Calculated properties

HgZnSeTe (#160) by HSE → cell volume (hexagonal axes) 700.3 Å³, number of atoms in the cell 24